Simulation summary

Q: What does r2SCAN+U shifted to the HSE06 gap give for MgMnO6Ti2 [R3]?
A: The direct absorption edge (α = 1 μm⁻¹) is 3.54 eV, the calculated E_onset − Eg is 0.03 eV, the direct absorption edge (α = 10 μm⁻¹) is 3.69 eV, the direct-transition absorption coefficient α(589 nm) is 0.00 per μm and the ideal solar cell efficiency for a 0.5 μm thick absorber with direct absorption only is 1.1 %.

Q: What does r2SCAN+rVV10 shifted to the HSE06 gap give for beta-H2O4U?
A: The direct absorption edge (α = 1 μm⁻¹) is 4.79 eV, the calculated E_onset − Eg is 0.06 eV, the direct absorption edge (α = 10 μm⁻¹) is 5.32 eV, the direct-transition absorption coefficient α(589 nm) is 0.00 per μm and the ideal solar cell efficiency for a 0.5 μm thick absorber with direct absorption only is 0.0 %.

Task: estimate the r2SCAN+rVV10 shifted to the HSE06 gap result for C11H13N5O4S [P-1].
Answer: direct absorption edge (α = 1 μm⁻¹) 4.02 eV, calculated E_onset − Eg 0.06 eV, direct absorption edge (α = 10 μm⁻¹) 4.29 eV, direct-transition absorption coefficient α(589 nm) 0.00 per μm and ideal solar cell efficiency for a 0.5 μm thick absorber with direct absorption only 0.0 %

Q: What does r2SCAN+rVV10 shifted to the HSE06 gap give for BaMgSe2 [Cmcm]?
A: The direct absorption edge (α = 1 μm⁻¹) is 3.65 eV, the calculated E_onset − Eg is 0.88 eV, the direct absorption edge (α = 10 μm⁻¹) is 4.31 eV, the direct-transition absorption coefficient α(589 nm) is 0.00 per μm and the ideal solar cell efficiency for a 0.5 μm thick absorber with direct absorption only is 1.1 %.

Task: estimate the r2SCAN+rVV10 shifted to the HSE06 gap result for Br6GePmTl [P312] (remark: 4f levels left out).
Answer: direct absorption edge (α = 1 μm⁻¹) 4.19 eV, calculated E_onset − Eg 0.33 eV, direct absorption edge (α = 10 μm⁻¹) 4.20 eV, direct-transition absorption coefficient α(589 nm) 0.00 per μm and ideal solar cell efficiency for a 0.5 μm thick absorber with direct absorption only 0.0 %

Task: estimate the r2SCAN+rVV10 shifted to the HSE06 gap result for GeO [Pca21].
Answer: direct absorption edge (α = 1 μm⁻¹) 2.88 eV, calculated E_onset − Eg 0.17 eV, direct absorption edge (α = 10 μm⁻¹) 4.23 eV, direct-transition absorption coefficient α(589 nm) 0.00 per μm and ideal solar cell efficiency for a 0.5 μm thick absorber with direct absorption only 5.2 %

Q: What does r2SCAN+rVV10 shifted to the HSE06 gap give for C5H6N2O4 [P-1]?
A: The direct absorption edge (α = 1 μm⁻¹) is 5.74 eV, the calculated E_onset − Eg is 0.85 eV, the direct absorption edge (α = 10 μm⁻¹) is 6.14 eV, the direct-transition absorption coefficient α(589 nm) is 0.00 per μm and the ideal solar cell efficiency for a 0.5 μm thick absorber with direct absorption only is 0.0 %.

Q: What does r2SCAN+rVV10 shifted to the HSE06 gap give for CaCd5Cl12 [C2/m]?
A: The direct absorption edge (α = 1 μm⁻¹) is 5.25 eV, the calculated E_onset − Eg is 0.15 eV, the direct absorption edge (α = 10 μm⁻¹) is 5.94 eV, the direct-transition absorption coefficient α(589 nm) is 0.00 per μm and the ideal solar cell efficiency for a 0.5 μm thick absorber with direct absorption only is 0.0 %.

Q: What does r2SCAN shifted to the HSE06 gap give for AgK2O2Rb [Pnnm]?
A: The direct absorption edge (α = 1 μm⁻¹) is 3.53 eV, the calculated E_onset − Eg is 0.52 eV, the direct absorption edge (α = 10 μm⁻¹) is 4.23 eV, the direct-transition absorption coefficient α(589 nm) is 0.00 per μm and the ideal solar cell efficiency for a 0.5 μm thick absorber with direct absorption only is 1.1 %.

Task: estimate the r2SCAN shifted to the HSE06 gap result for F4H2O2Zn3 [Pnnm].
Answer: direct absorption edge (α = 1 μm⁻¹) 6.18 eV, calculated E_onset − Eg 0.78 eV, direct absorption edge (α = 10 μm⁻¹) 7.42 eV, direct-transition absorption coefficient α(589 nm) 0.00 per μm and ideal solar cell efficiency for a 0.5 μm thick absorber with direct absorption only 0.0 %

Q: What does r2SCAN shifted to the HSE06 gap give for CuF6In [R-3]?
A: The direct absorption edge (α = 1 μm⁻¹) is 4.06 eV, the calculated E_onset − Eg is 0.04 eV, the direct absorption edge (α = 10 μm⁻¹) is 4.17 eV, the direct-transition absorption coefficient α(589 nm) is 0.00 per μm and the ideal solar cell efficiency for a 0.5 μm thick absorber with direct absorption only is 0.0 %.

Q: What does r2SCAN shifted to the HSE06 gap + spin-orbit coupling give for BiCl6CsGe [P312]?
A: The direct absorption edge (α = 1 μm⁻¹) is 3.26 eV, the calculated E_onset − Eg is 0.06 eV, the direct absorption edge (α = 10 μm⁻¹) is 3.87 eV, the direct-transition absorption coefficient α(589 nm) is 0.00 per μm and the ideal solar cell efficiency for a 0.5 μm thick absorber with direct absorption only is 1.6 %.

Q: What does r2SCAN shifted to the HSE06 gap give for Cu2F8Pd [P21/c]?
A: The direct absorption edge (α = 1 μm⁻¹) is 2.84 eV, the calculated E_onset − Eg is 0.01 eV, the direct absorption edge (α = 10 μm⁻¹) is 2.98 eV, the direct-transition absorption coefficient α(589 nm) is 0.00 per μm and the ideal solar cell efficiency for a 0.5 μm thick absorber with direct absorption only is 6.4 %.

Task: estimate the r2SCAN+U shifted to the HSE06 gap result for BiCrF5 [C2/c].
Answer: direct absorption edge (α = 1 μm⁻¹) 3.63 eV, calculated E_onset − Eg 0.15 eV, direct absorption edge (α = 10 μm⁻¹) 4.23 eV, direct-transition absorption coefficient α(589 nm) 0.00 per μm and ideal solar cell efficiency for a 0.5 μm thick absorber with direct absorption only 0.8 %

Q: What does r2SCAN shifted to the HSE06 gap give for Cd3Na3O8Re [R-3m]?
A: The direct absorption edge (α = 1 μm⁻¹) is 2.99 eV, the calculated E_onset − Eg is 0.15 eV, the direct absorption edge (α = 10 μm⁻¹) is 3.25 eV, the direct-transition absorption coefficient α(589 nm) is 0.00 per μm and the ideal solar cell efficiency for a 0.5 μm thick absorber with direct absorption only is 4.5 %.

Task: estimate the r2SCAN shifted to the HSE06 gap result for O6Se2Te [P21/c].
Answer: direct absorption edge (α = 1 μm⁻¹) 3.00 eV, calculated E_onset − Eg 0.14 eV, direct absorption edge (α = 10 μm⁻¹) 3.53 eV, direct-transition absorption coefficient α(589 nm) 0.00 per μm and ideal solar cell efficiency for a 0.5 μm thick absorber with direct absorption only 4.3 %